rhombohedral BiBO3 (R3m)
functional: r2SCAN
conduction-band density-of-states effective mass: 1.1 m_0
effective density of states at the conduction band edge at 300 K: 3e+19 cm⁻³
spacing of the two lowest CBs: 2.78 eV
hole effective mass: 1.5 m_0
hole DOS mass mdh: 1.8 m_0
valence-band effective DOS at 300 K: 5.9e+19 cm⁻³

monoclinic lead indium sulfide Pb6In10S21 (C2/m)
functional: r2SCAN
conduction-band density-of-states effective mass: 0.64 m_0
effective density of states at the conduction band edge at 300 K: 1.3e+19 cm⁻³
spacing of the two lowest CBs: 0.02 eV
hole effective mass: 1.8 m_0
hole DOS mass mdh: 2.2 m_0
valence-band effective DOS at 300 K: 8.1e+19 cm⁻³

triclinic C10H6F3LiN6 (P-1)
functional: r2SCAN+rVV10
conduction-band density-of-states effective mass: 13 m_0
effective density of states at the conduction band edge at 300 K: 1.2e+21 cm⁻³
spacing of the two lowest CBs: 0.08 eV
hole effective mass: 17 m_0
hole DOS mass mdh: 13 m_0
valence-band effective DOS at 300 K: 1.2e+21 cm⁻³

orthorhombic calcium titanium oxide Ca3Ti2O7 (Pbcn)
functional: r2SCAN
conduction-band density-of-states effective mass: 2.0 m_0
effective density of states at the conduction band edge at 300 K: 7.2e+19 cm⁻³
spacing of the two lowest CBs: 0.00 eV
hole effective mass: 6.9 m_0
hole DOS mass mdh: 11 m_0
valence-band effective DOS at 300 K: 9.3e+20 cm⁻³

cubic NaBrO3 (P213)
functional: r2SCAN
conduction-band density-of-states effective mass: 14 m_0
effective density of states at the conduction band edge at 300 K: 1.3e+21 cm⁻³
spacing of the two lowest CBs: 0.00 eV
hole effective mass: 8.1 m_0
hole DOS mass mdh: 24 m_0
valence-band effective DOS at 300 K: 2.9e+21 cm⁻³

hexagonal cesium fluoride CsF5 (P63/mmc)
functional: r2SCAN
conduction-band density-of-states effective mass: 14 m_0
effective density of states at the conduction band edge at 300 K: 1.3e+21 cm⁻³
spacing of the two lowest CBs: 0.33 eV
hole effective mass: 9.3 m_0
hole DOS mass mdh: 17 m_0
valence-band effective DOS at 300 K: 1.8e+21 cm⁻³

BaMgCdBr6 (P-31c)
functional: r2SCAN+rVV10
conduction-band density-of-states effective mass: 0.45 m_0
effective density of states at the conduction band edge at 300 K: 7.5e+18 cm⁻³
spacing of the two lowest CBs: 0.30 eV
hole effective mass: 5.7 m_0
hole DOS mass mdh: 11 m_0
valence-band effective DOS at 300 K: 8.8e+20 cm⁻³

triclinic SeF (P1)
functional: r2SCAN+rVV10
conduction-band density-of-states effective mass: 1.2 m_0
effective density of states at the conduction band edge at 300 K: 3.4e+19 cm⁻³
spacing of the two lowest CBs: 1.02 eV
hole effective mass: 1.3 m_0
hole DOS mass mdh: 3.3 m_0
valence-band effective DOS at 300 K: 1.5e+20 cm⁻³

monoclinic C6H14Mo2N2O8S4Zn (P21)
functional: r2SCAN+rVV10
conduction-band density-of-states effective mass: 16 m_0
effective density of states at the conduction band edge at 300 K: 1.5e+21 cm⁻³
spacing of the two lowest CBs: 0.00 eV
hole DOS mass mdh: 21 m_0
valence-band effective DOS at 300 K: 2.4e+21 cm⁻³
energy spacing of the two uppermost valence bands: 0.00 eV

tetragonal CaCu2Si8O20 (P-421c)
functional: r2SCAN
conduction-band density-of-states effective mass: 27 m_0
effective density of states at the conduction band edge at 300 K: 3.5e+21 cm⁻³
spacing of the two lowest CBs: 0.00 eV
hole effective mass: 17 m_0
hole DOS mass mdh: 17 m_0
valence-band effective DOS at 300 K: 1.7e+21 cm⁻³

C17H13N3O (P-1)
functional: r2SCAN+rVV10
conduction-band density-of-states effective mass: 7.4 m_0
effective density of states at the conduction band edge at 300 K: 5.1e+20 cm⁻³
spacing of the two lowest CBs: 0.17 eV
hole effective mass: 24 m_0
hole DOS mass mdh: 12 m_0
valence-band effective DOS at 300 K: 1e+21 cm⁻³

monoclinic RbSiAsS4 (P21/m)
functional: r2SCAN+rVV10
conduction-band density-of-states effective mass: 1.2 m_0
effective density of states at the conduction band edge at 300 K: 3.3e+19 cm⁻³
spacing of the two lowest CBs: 0.29 eV
hole effective mass: 2.5 m_0
hole DOS mass mdh: 4.0 m_0
valence-band effective DOS at 300 K: 2e+20 cm⁻³